Simulation summary

SOGGA11 gives Co₂NiIr₂Al₅ (P1̄) (P1̄-ordered) (remark: doubtful: it includes the strain energy of another functional's geometry) an energy relative to the ordered Cm structure of 2.136 meV/atom.